Computed values

| Compound | Theory | W_sep [J/m^2] | Shortest nearest-neighbor distance across the interface [Å] | Contact potential difference Φ(Zr) − Φ(TiC) [eV] |
|---|---|---|---|---|
| P63/mmc Zr(10-11) on Fm-3m TiC(100) | r²SCAN+rVV10 | 3.73 | 2.25 | -0.719 |